Compound  Symmetry  Method  Result
Sr₂ZnSi₃  Fmmm  DFT-r2SCAN  unscreened free-electron (Drude) plasma energy 3.24 eV; smallest principal Drude plasma energy ħω_p 2.15 eV; lowest plasmon frequency 12.93 eV; solar-weighted absorptance of an optically thick sample 59 %; visible transmittance T_vis at a film thickness of 10 nm 48 %; width of the energy range where the principal components of Re ε differ in sign 0.00 eV
Ta2VMo  P4/mmm  DFT-r2SCAN  unscreened free-electron (Drude) plasma energy 4.84 eV; smallest principal Drude plasma energy ħω_p 4.43 eV; lowest plasmon frequency 14.78 eV; plasmonic figure of merit −ε′/ε″ at 633 nm 0.03; solar-weighted absorptance of an optically thick sample 37 %; visible transmittance T_vis at a film thickness of 10 nm 23 %
RbCo₂As₂  I4/mmm  DFT-r2SCAN  unscreened free-electron (Drude) plasma energy 3.08 eV; smallest principal Drude plasma energy ħω_p 1.37 eV; lowest plasmon frequency 11.07 eV; plasmonic figure of merit −ε′/ε″ at 633 nm 0.13; solar-weighted absorptance of an optically thick sample 59 %; visible transmittance T_vis at a film thickness of 10 nm 43 %
Ru₅RhAl₆  Cmmm  DFT-r2SCAN  unscreened free-electron (Drude) plasma energy 6.53 eV; smallest principal Drude plasma energy ħω_p 6.20 eV; lowest plasmon frequency 23.23 eV; plasmonic figure of merit −ε′/ε″ at 633 nm 0.45; solar-weighted absorptance of an optically thick sample 34 %; visible transmittance T_vis at a film thickness of 10 nm 56 %
AuSc₄SeS₂  P2/m  DFT-r2SCAN  unscreened free-electron (Drude) plasma energy 3.28 eV; smallest principal Drude plasma energy ħω_p 2.74 eV; lowest plasmon frequency 17.22 eV; plasmonic figure of merit −ε′/ε″ at 633 nm 0.25; solar-weighted absorptance of an optically thick sample 47 %; visible transmittance T_vis at a film thickness of 10 nm 41 %
Ca₂Pd₃ZnSi₄  P4̄m2  DFT-r2SCAN  unscreened free-electron (Drude) plasma energy 5.42 eV; smallest principal Drude plasma energy ħω_p 4.37 eV; lowest plasmon frequency 15.40 eV; plasmonic figure of merit −ε′/ε″ at 633 nm 0.88; solar-weighted absorptance of an optically thick sample 34 %; visible transmittance T_vis at a film thickness of 10 nm 41 %
Hf₄C₂AsTe  P6̄m2  DFT-r2SCAN  unscreened free-electron (Drude) plasma energy 3.61 eV; smallest principal Drude plasma energy ħω_p 2.06 eV; lowest plasmon frequency 19.86 eV; solar-weighted absorptance of an optically thick sample 50 %; visible transmittance T_vis at a film thickness of 10 nm 35 %; width of the energy range where the principal components of Re ε differ in sign 0.00 eV
ScPdAuGa  F4̄3m  DFT-r2SCAN  unscreened free-electron (Drude) plasma energy 5.70 eV; lowest plasmon frequency 12.90 eV; plasmonic figure of merit −ε′/ε″ at 633 nm 1.0; solar-weighted absorptance of an optically thick sample 36 %; visible transmittance T_vis at a film thickness of 10 nm 48 %; mean imaginary dielectric constant ε₂ due to interband transitions at wavelengths of 800 to 2500 nm 37
CrMnPtZn  F4̄3m  DFT-r2SCAN  unscreened free-electron (Drude) plasma energy 5.09 eV; lowest plasmon frequency 14.31 eV; solar-weighted absorptance of an optically thick sample 46 %; visible transmittance T_vis at a film thickness of 10 nm 29 %; mean imaginary dielectric constant ε₂ due to interband transitions at wavelengths of 800 to 2500 nm 20
SrCuAu₄Zn₂  R3̄m  DFT-r2SCAN  unscreened free-electron (Drude) plasma energy 5.82 eV; smallest principal Drude plasma energy ħω_p 3.10 eV; plasmonic figure of merit −ε′/ε″ at 633 nm 0.85; solar-weighted absorptance of an optically thick sample 27 %; visible transmittance T_vis at a film thickness of 10 nm 27 %; width of the energy range where the principal components of Re ε differ in sign 0.00 eV
PdPt₃B₂  Pm  DFT-r2SCAN  unscreened free-electron (Drude) plasma energy 5.60 eV; smallest principal Drude plasma energy ħω_p 4.59 eV; lowest plasmon frequency 21.92 eV; solar-weighted absorptance of an optically thick sample 47 %; visible transmittance T_vis at a film thickness of 10 nm 26 %; width of the energy range where the principal components of Re ε differ in sign 0.00 eV
La₂Mg₄PdAu  Amm2  DFT-r2SCAN  unscreened free-electron (Drude) plasma energy 3.19 eV; smallest principal Drude plasma energy ħω_p 2.66 eV; lowest plasmon frequency 10.93 eV; plasmonic figure of merit −ε′/ε″ at 633 nm 0.42; solar-weighted absorptance of an optically thick sample 37 %; visible transmittance T_vis at a film thickness of 10 nm 25 %
Ta₂V₃Pt  P6₃/mmc  DFT-r2SCAN  unscreened free-electron (Drude) plasma energy 3.17 eV; smallest principal Drude plasma energy ħω_p 2.79 eV; lowest plasmon frequency 8.76 eV; solar-weighted absorptance of an optically thick sample 38 %; visible transmittance T_vis at a film thickness of 10 nm 15 %; width of the energy range where the principal components of Re ε differ in sign 0.00 eV
Sc2Zn2Al  Immm  DFT-r2SCAN  unscreened free-electron (Drude) plasma energy 4.27 eV; smallest principal Drude plasma energy ħω_p 3.28 eV; lowest plasmon frequency 13.75 eV; plasmonic figure of merit −ε′/ε″ at 633 nm 0.54; solar-weighted absorptance of an optically thick sample 39 %; visible transmittance T_vis at a film thickness of 10 nm 38 %
Mn₃ZnGa₂  P4/mmm  DFT-r2SCAN  unscreened free-electron (Drude) plasma energy 4.39 eV; smallest principal Drude plasma energy ħω_p 3.75 eV; lowest plasmon frequency 15.52 eV; solar-weighted absorptance of an optically thick sample 44 %; visible transmittance T_vis at a film thickness of 10 nm 24 %; width of the energy range where the principal components of Re ε differ in sign 0.00 eV
Sr₂PdAu₃Al₄  P4̄m2  DFT-r2SCAN  unscreened free-electron (Drude) plasma energy 4.76 eV; smallest principal Drude plasma energy ħω_p 3.59 eV; lowest plasmon frequency 10.13 eV; plasmonic figure of merit −ε′/ε″ at 633 nm 0.64; solar-weighted absorptance of an optically thick sample 30 %; visible transmittance T_vis at a film thickness of 10 nm 29 %
Zr₅Rh₄Zn  P4/mmm  DFT-r2SCAN  unscreened free-electron (Drude) plasma energy 4.87 eV; smallest principal Drude plasma energy ħω_p 3.19 eV; lowest plasmon frequency 12.03 eV; plasmonic figure of merit −ε′/ε″ at 633 nm 0.37; solar-weighted absorptance of an optically thick sample 39 %; visible transmittance T_vis at a film thickness of 10 nm 34 %
Hf₄PdN₂  Cmcm  DFT-r2SCAN  unscreened free-electron (Drude) plasma energy 3.37 eV; smallest principal Drude plasma energy ħω_p 1.99 eV; lowest plasmon frequency 16.20 eV; solar-weighted absorptance of an optically thick sample 47 %; visible transmittance T_vis at a film thickness of 10 nm 32 %; width of the energy range where the principal components of Re ε differ in sign 0.00 eV
C14 ScOs₂  -  DFT-r2SCAN  unscreened free-electron (Drude) plasma energy 4.10 eV; smallest principal Drude plasma energy ħω_p 3.21 eV; lowest plasmon frequency 16.34 eV; plasmonic figure of merit −ε′/ε″ at 633 nm 0.07; solar-weighted absorptance of an optically thick sample 36 %; visible transmittance T_vis at a film thickness of 10 nm 14 %
Zr₄In  Imma  DFT-r2SCAN  unscreened free-electron (Drude) plasma energy 2.30 eV; smallest principal Drude plasma energy ħω_p 1.88 eV; lowest plasmon frequency 15.76 eV; plasmonic figure of merit −ε′/ε″ at 633 nm 0.07; solar-weighted absorptance of an optically thick sample 40 %; visible transmittance T_vis at a film thickness of 10 nm 22 %
Sr₂NiRuO₆  I4/m  r2SCAN+U  unscreened free-electron (Drude) plasma energy 1.63 eV; lowest plasmon frequency 11.03 eV; solar-weighted absorptance of an optically thick sample 74 %; visible transmittance T_vis at a film thickness of 10 nm 43 %; width of the energy range where the principal components of Re ε differ in sign 0.00 eV; mean imaginary dielectric constant ε₂ due to interband transitions at wavelengths of 800 to 2500 nm 1.3
La₂Ru₂Ga₂B  C2/m  DFT-r2SCAN  unscreened free-electron (Drude) plasma energy 2.95 eV; smallest principal Drude plasma energy ħω_p 2.38 eV; lowest plasmon frequency 13.42 eV; solar-weighted absorptance of an optically thick sample 49 %; visible transmittance T_vis at a film thickness of 10 nm 27 %; width of the energy range where the principal components of Re ε differ in sign 0.00 eV
Sc₄SnAsSe₂  P2/m  DFT-r2SCAN  unscreened free-electron (Drude) plasma energy 3.56 eV; smallest principal Drude plasma energy ħω_p 3.49 eV; lowest plasmon frequency 17.20 eV; solar-weighted absorptance of an optically thick sample 58 %; visible transmittance T_vis at a film thickness of 10 nm 38 %; width of the energy range where the principal components of Re ε differ in sign 0.00 eV
Ag₅Al₂  Immm  DFT-r2SCAN  unscreened free-electron (Drude) plasma energy 7.01 eV; smallest principal Drude plasma energy ħω_p 6.57 eV; lowest plasmon frequency 9.41 eV; plasmonic figure of merit −ε′/ε″ at 633 nm 1.1; solar-weighted absorptance of an optically thick sample 21 %; visible transmittance T_vis at a film thickness of 10 nm 23 %